Computed values

crystal; symmetry; theory; result
cubic PtAg3; Pm-3m, No. 221; r2SCAN-L; "cell volume (Z = 1) 68.23 Å³; volume per atom 17.06 Å³"
orthorhombic BaSr3S6; Imm2, No. 44; PBEsol+D3(BJ); "cell volume 484.7 Å³; number of formula units Z 2"
monoclinic Ni3P4S2; P2_1/c, No. 14; DFT (r2SCAN); "cell volume 283.5 Å³; number of formula units Z 2"
tetragonal Rh4Ir; I4/m, No. 87; DFT (r2SCAN); cell volume (Z = 2) 138.0 Å³
orthorhombic WMo3C4; Imm2, No. 44; PET-MAD-S 1.6 (machine-learned potential); "cell volume 167.1 Å³; number of formula units Z 2"
tetragonal AgScTe2; I-42d, No. 122; SevenNet-l3i5 (machine-learned potential); cell volume (16 atoms) 558.8 Å³
2H-SnS2; P-3m1; r2SCAN+D3(BJ); "cell volume 69.04 Å³; number of formula units Z 1"
Zr2N2O; I4/mmm; DFT (r2SCAN); "cell volume 178.3 Å³; number of atoms in the cell 10"
tetragonal ScInN2; I4_1/amd, No. 141; PET-MAD-S 1.6+D3(BJ) (machine-learned potential); "cell volume 188.9 Å³; number of formula units Z 4"
orthorhombic HfNBr; Pmmn, No. 59; DFT (r2SCAN); "cell volume 131.8 Å³; number of formula units Z 2"
trigonal Ba24HgHf5O36; P-3, No. 147; r2SCAN0; cell volume (66 atoms) 1195 Å³
rhombohedral CaBi2ZrO6; R3, No. 146; MACE-MPA-0+D3(BJ) (machine-learned potential); "cell volume (hexagonal axes) 456.8 Å³; number of atoms in the cell 30"
BiSn2Te2; R-3m; DFT (r2SCAN); cell volume (hexagonal axes, Z = 3) 476.2 Å³
MoSi2C3; P63mc; DFT (PBEsol); cell volume (12 atoms) 133.2 Å³
trigonal CaMg2BiP; P3m1, No. 156; r2SCAN+rVV10; cell volume (Z = 1) 126.8 Å³
tetragonal BaCaTe4; P4/nbm, No. 125; PET-MAD-S 1.6 (machine-learned potential); "cell volume 423.7 Å³; number of formula units Z 2; volume per atom 35.31 Å³"
tetragonal Cs2WO4; I-42m, No. 121; HSE12; cell volume (Z = 2) 465.6 Å³
In2GaSbAs4; I-42m; MACE-MPA-0 (machine-learned potential); "cell volume (Z = 2) 471.9 Å³; volume per atom 29.49 Å³"
monoclinic Bi2Ge3Se6; Cm, No. 8; r2SCAN+D4; cell volume (44 atoms) 1139 Å³
Mg3Cu2In2; R-3m; BEEF-vdW; cell volume (hexagonal axes, 21 atoms) 422.1 Å³
C2HgN2Te2; C2/m; HSE06+D3; "cell volume 377.4 Å³; number of formula units Z 2; volume per atom 26.96 Å³"
Hg2SiTe4; I-42m; DFT (PBEsol); cell volume (Z = 2) 463.9 Å³
tetragonal Ga2Cu; P4/mmm, No. 123; DFT (PBE); "cell volume 51.48 Å³; number of formula units Z 1"
orthorhombic AsSeS; Fdd2, No. 43; DFT (r2SCAN); "cell volume (48 atoms) 1662 Å³; volume per atom 34.63 Å³"
W6Mo; Fmmm; PET-OMat-S (machine-learned potential); "cell volume (28 atoms) 451.3 Å³; volume per atom 16.12 Å³"
Ba3Sc2V2P2O5; I4/mmm; DFT (r2SCAN); "cell volume 489.4 Å³; number of atoms in the cell 28"
cubic Cu6GeMoS8; F-43m, No. 216; DFT (r2SCAN); "cell volume 1158 Å³; number of formula units Z 4"
brezinaite (Cr3S4); C2/m, No. 12; DFT (r2SCAN); cell volume (14 atoms) 245.4 Å³
orthorhombic RbSn3As3; Pnma, No. 62; r2SCAN+rVV10; "cell volume 838.6 Å³; number of atoms in the cell 28"
HgGa7; Fm-3m; PET-OMat-S (machine-learned potential); "cell volume (32 atoms) 640.2 Å³; volume per atom 20.01 Å³"
orthorhombic KRbNO8Br; F222, No. 22; vdW-DF; cell volume (48 atoms) 807.1 Å³
tetragonal MgSn5O6; P4mm, No. 99; PBE+D3(BJ); "cell volume 208.0 Å³; number of atoms in the cell 12"